Compound & Space group & Method & Result \\
\hline
LiPt6Pd & P4/mmm & PBE & volume of the conventional unit cell 120.4 Å³; number of formula units Z 1 \\
Sn2SrSe4 & Cmcm & r2SCAN+rVV10 & volume of the conventional unit cell (28 atoms) 754.9 Å³ \\